Calculated properties

We ran HSE06 with spin–orbit coupling on conduction electrons in AlRhO₃ in P6₃/mmc, hexagonal and found that its thermoelectric power at 600 K and a carrier density of 1e+18 cm⁻³ is -762 μV K⁻¹, its thermoelectric power at 600 K and a carrier density of 1e+19 cm⁻³ is -563 μV K⁻¹, its thermoelectric power at 600 K and a carrier density of 1e+20 cm⁻³ is -366 μV K⁻¹ and its thermoelectric power at 600 K and a carrier density of 1e+21 cm⁻³ is -178 μV K⁻¹.
When the (001) face of NaYbP₂S₆ in P1̄, triclinic (top layer S (out of PS), then S and P) is calculated with r2SCAN+rVV10, the vacuum work function is 4.31 eV.
We ran r2SCAN on Ca₃AgO₄ in Cmmm, orthorhombic and found that its energy above the convex hull is 68 meV atom⁻¹, its atomization energy per atom is 4.97 eV per atom and its calculated density is 4.48 g/cc.
We ran r2SCAN+U on CuCo₂(PO₄)₂ in P1̄, triclinic and found that its K/μ is 2.12, its vl is 6.07 km s⁻¹, its sound velocity vT (shear mode) is 3.26 km s⁻¹, its average elastic wave velocity vm is 3.64 km s⁻¹, its ΘD is 486 K and its minimum lattice contribution to the thermal conductivity is 1.4 W/(m K).
When Ca₂Ga₃Sn in Cm, monoclinic is calculated with r2SCAN, the real relative permittivity (n² − k²) at 633 nm is 3.8 and the ε2 at 633 nm is 19.
When MgZn2SSe2 in I-4m2 (+3% biaxial strain in the (100) plane, other dimensions held) is calculated with HSE06, the calculated band gap is 2.68 eV.
We ran r2SCAN on BaCaF₄ in I4₁/amd, tetragonal and found that its energy separation between the two highest valence bands is 0.00 eV.
We ran r2SCAN on MgB₂C₆ in P2₁/c, monoclinic and found that its shear modulus is 99 GPa and its elastic modulus (E) is 241 GPa.
When sulfur-site fluorine (F_S) in AgZnPS₄ in Pna2₁, orthorhombic (site 4a at 0.17 0.95 0.85, in the growth that favours it most) is calculated with r2SCAN with HSE06 band edges, the midgap formation energy is 1.45 eV.
When a native tellurium interstitial (Teᵢ) in Ba₂CaTe₃ in P3̄m1, trigonal is calculated with HSE06 (remark: further charges may be stable), the (0/2+) level relative to the valence band maximum is 0.17 eV and the (0/2+) level's depth below the conduction band minimum is 2.01 eV.
We ran r2SCAN on Ti2NbN3 in Immm and found that its bare intraband plasma frequency ħω_p is 7.44 eV, its minimum Drude plasma frequency over polarization directions is 6.10 eV, its lowest-energy plasmon is 3.20 eV, its transparency bandwidth above the plasmon resonance is 0.00 eV, its quasi-static Q_LSPR (−ε1/ε2) at 633 nm is 3.3 and its opaque-surface solar absorptance α_sol is 18 %.
When C₁₄H₆CuN₇ in C222₁, orthorhombic is calculated with r2SCAN+rVV10 shifted to the HSE06 gap, the n(0) is 1.82, the electronic part of the relative permittivity (εel) is 3.33, the n at 589 nm is 1.91, the long-wavelength refractive-index anisotropy is 0.131, the optical anisotropy Δn (589 nm) is 0.126 and the Abbe coefficient is 11.
We ran DD-RSH-CAM on CsPbBr3 in R-3c and found that its calculated direct gap Eg,dir is 3.402 eV.
When HfSiP in P4/nmm, tetragonal is calculated with r2SCAN, the Si–Si nearest-neighbor distance is 2.49 Å and the minimum Hf–P interatomic distance is 2.64 Å.
We ran PET-OMAD-S (machine-learned potential) on Nb₃Ru in P4/mmm, tetragonal and found that its K0 is 188 GPa.
We ran WC on BaTa₄O₆ in P4/mmm, tetragonal and found that its E_form is -2.62 eV per atom.